BePo [F-43m] was studied in a model fitted to full electron-phonon transport (PBEsol, on bands fitted to HSE06's, with spin-orbit coupling), where its best power factor with holes, as a mean over directions, by a model fitted to full matrix elements equals 36 μW/(cm K²).